formula & symmetry & theory & V/N [Å3/atom] \\
\hline
Na2InCrSe4 & P2/m & r2SCAN & 22.5 \\
Rb$_{2}$KAg$_{3}$Bi$_{2}$ & R$\bar{3}$m, rhombohedral & SOGGA & 32.4 \\
BaZn$_{2}$AsP & P2$_{1}$/c, monoclinic & r2SCAN & 23.1 \\
CoNi5Ti & I4mm & r2SCAN & 11.3 \\
Zn$_{3}$N$_{2}$ & P6$_{3}$mc, hexagonal & r2SCAN & 12.9 \\
MgZr2Ta & Pmmm & r2SCAN & 21.4 \\
GdHoCu$_{2}$O$_{2}$Se$_{2}$ & P4mm, tetragonal & r2SCAN & 16.4 \\
RbNaCaH$_{4}$ & I4mm, tetragonal & PET-MAD-S 1.6 (machine-learned potential) & 19.0 \\
zinc-blende GaSb & - & HSE06 & 28.9 \\
Ca$_{7}$Ga$_{3}$N$_{2}$ & Cmmm, orthorhombic & r2SCAN & 23.1 \\
NbWSi2C4 & P3m1 & PBEsol & 11.7 \\
Rh$_{2}$TaGe & I4/mmm, tetragonal & r2SCAN & 14.7 \\